DFT results

formula; symmetry; functional; result
Cu11Zn3GeS15; Cm; r2SCAN; "unit cell volume 1075 Å³; number of formula units Z 2"
orthorhombic Mg₃AsBi; Pmm2; PBE; "unit cell volume (5 atoms) 139.5 Å³; volume per atom 27.91 Å³"